SOGGA11 run on Na3In3SeS5 [P31m] finished: unit cell volume = 271.8 Å³, number of atoms in the cell = 12